When a Tl (0001)/Mg₂SiO₄ (100) stack is calculated with r2SCAN+rVV10 (remark: this method failed a lab check: a work of adhesion's change between two substrates), the W_sep is 0.60 J m⁻², the interfacial work of adhesion (bounded above by 2γ of the metal) is 0.60 J m⁻² and the contact angle is 74 deg.
When PmO₃H₃ (P6₃/m, No. 176) is calculated with DFT-r2SCAN (remark: 4f levels left out), the energy above the ground-state hull is 0.0 meV atom⁻¹ and the mass density is 4.97 g/cm3.
We ran DFT-HSE06 on PbSr₂S₄ (P2₁/m, No. 11) and found that its calculated bandgap energy is 2.13 eV.
When UTb₂Cs₃S₆ (C2/m, No. 12) is calculated with r2SCAN+rVV10, the net moment of the non-4f electrons is 3 μB per formula unit, the non-4f contribution to the magnetisation is 0.099 T and the percent spin polarization at the Fermi level excluding 4f moments is 86.
When Fe₅WV₄ (P4/mmm, No. 123) is calculated with DFT-r2SCAN, the mean interband ε″ (800–2500 nm) is 36.
We ran DFT-r2SCAN on AlCaSiH (P3m1, No. 156) (at 300 kelvin) and found that its Λ_median of heat-carrying phonons is 23 nm, its median heat-carrier speed is 3.2 km s⁻¹ and its median relaxation time of heat-carrying phonons is 6.6 ps.
When AlMn₂V₃ (P4mm, No. 99) is calculated with DFT-r2SCAN, the plasma energy ħω_p is 3.31 eV, the root-mean-square Fermi velocity is 2.97 ×10⁵ m/s, the product of resistivity and mean free path is 14.7 ×10⁻¹⁶ Ω m², the minimum unscreened plasma frequency is 1.79 eV, the maximum plasma energy ħω_p is 3.85 eV and the electrical resistivity times electron mean free path (ρ·λ) for transport along the best axis is 10.7 ×10⁻¹⁶ Ω m².
When electrons in the conduction band of AuAgTe (C2/m, No. 12) is calculated with r2SCAN with spin–orbit coupling (remark: The undoped crystal's own electrons and holes change the coefficient by 10 μV/K or more up to 10²⁰ per cm³ at 300 K, up to 10²⁰ at 600 K and up to 10²¹ at 900 K, and the second set's often at heavier doping and lower temperature too. Those values, of which some even have their sign reversed, hang on the overlap, and on giving electrons and holes the same relaxation time. r2SCAN can close a real gap. HSE06 gives these bands no gap), the (S²σ/τ)_max at room temperature is 0.45 ×10¹⁰ W/(m K² s), the (S²σ/τ)_max at T = 600 K is 1.4 ×10¹⁰ W/(m K² s) and the (S²σ/τ)_max at T = 900 K is 2.2 ×10¹⁰ W/(m K² s).
When IrAgCs₂Cl₆ (Fm3̄m, No. 225) is calculated with SevenNet-l3i5 (machine-learned potential), the atomic volume is 27.8 Å^3/atom.
When AlCu₂PtSc₄ (R3̄m, No. 166) is calculated with DFT-r2SCAN, the interband ε_2 at 3 eV is 9.2 and the interband ε_2 at 5 eV is 10.
We ran r2SCAN+rVV10 on C10H18CaCl2F2N2O4 (P21) and found that its calcium electric field gradient (V_zz) is 1.42 ×10²¹ V/m², its EFG asymmetry parameter η at the Ca site is 0.99, its magnitude of the Ca quadrupole coupling constant is 1.40 MHz and its highest Ca NQR frequency is 0.268 MHz.
When Sr2Pd4Sb3 (Cmce) is calculated with DFT-r2SCAN, the strontium 4d density of states at the Fermi energy per eV per strontium atom is 0.22, the palladium 4d density of states at the Fermi energy per eV per palladium atom is 0.24, the antimony 5s density of states at the Fermi energy per eV per antimony atom is 0.044 and the antimony 5p density of states at the Fermi energy per eV per antimony atom is 0.43.
We ran DFT-PBEsol on Mn2CoPd3Ni9 (Cm) and found that its density of electronic states g(E) within roughly 0.4 eV on either side of the Fermi level is 1.434 states/eV per atom, its electron spin polarization in an energy window around E_F is -29.91 %, its max. atomic spin moment m_s is 2.870 μB and its mixing energy relative to CoPdNi₃ and MnPdNi₃ in the R3m structure is -10.94 meV atom⁻¹.
We ran r2SCAN+rVV10 on In₂Bi₂Te₅ (P3̄m1, No. 164) (at 300 kelvin) and found that its 50% quantile of the κ_L-weighted phonon frequency distribution for a 100 nm grain size is 36 cm⁻¹ and its 90% quantile of the κ_L-weighted phonon frequency distribution for a 100 nm grain size is 91 cm⁻¹.
We ran r2SCAN with HSE06 band edges on a zirconium vacancy (Vac_Zr) in V₂ZrCaO₈ (I4̄m2, No. 119) (defect formation energy minimized over growth conditions) (remark: further charges may be stable) and found that its E_f(q = -4, E_F = E_VBM) is 15.08 eV.
We ran DFT-r2SCAN on RuBiY₂O₈ (Cmmm, No. 65) and found that its yttrium electric field gradient (V_zz) is 1.44 ×10²¹ V/m², its EFG asymmetry parameter η at the Y site is 0.42, its bismuth electric field gradient (V_zz) is 39.5 ×10²¹ V/m², its EFG asymmetry parameter η at the Bi site is 0.29, its magnitude of the Bi quadrupole coupling constant is 403 MHz and its highest Bi NQR frequency is 66.7 MHz.
When CaAlF5 (P21/c) is calculated with DFT-r2SCAN, the bulk elastic modulus is 69 GPa.
We ran r2SCAN with spin–orbit coupling on Bi₂Pb₂Se₅ (P3̄m1, No. 164) (remark: The undoped crystal's own electrons and holes change the coefficient by 10 μV/K or more up to 10¹⁸ per cm³ at 300 K, up to 10¹⁹ at 600 K and up to 10²⁰ at 900 K, and the second set's often at heavier doping and lower temperature too. Those values hang on the gap, and on giving electrons and holes the same relaxation time. r2SCAN usually makes a gap too narrow. HSE06 gives these bands a gap of 0.30 eV) and found that its Seebeck coefficient α at room temperature without doping is -81 uV/K.
When Mn₅Li₇O₁₂ (P1̄, No. 2) is calculated with r2SCAN+U shifted to the HSE06 gap, the static index of refraction (electronic only) is 2.14, the high-frequency relative permittivity is 4.60, the refractive index at 589 nm is 2.24, the long-wavelength Δn is 0.226, the Δn(589 nm) is 0.250 and the Abbe's number is 15.
We ran optB88-vdW on B2 WMo (Pm-3m) and found that its density of electronic states g(E) within roughly 0.2 eV on either side of the Fermi level is 0.508 states/eV per atom and its average electron speed at the Fermi level is 6.365 10⁵ m/s.
We ran DFT-PBEsol on Be₃Li₆Si₂Ge (Imm2, No. 44) and found that its average nearest-neighbor distance around Ge (CN = 8) is 2.510 angstrom.
When Ir₂MgSr₃O₉ (P3̄m1, No. 164) is calculated with DFT-r2SCAN, the net spin moment is 0.00 Bohr magnetons per atom.
We ran r2SCAN+rVV10 with HSE06 band edges on Zr on Pr's site in Rb3Pr3P4S16 (P-1) (site 2i at 0.27 0.98 0.53, in the growth that favours it most) and found that its E_f(q = +1, E_F = E_VBM) is -1.17 eV, its E_f(q = 0, E_F = E_VBM) is 0.92 eV and its E_f(q = -1, E_F = E_VBM) is 3.99 eV.
When Ge9Si5 (R3m) is calculated with GFN1-xTB (tight binding), the atomic volume is 23.5 Å^3/atom.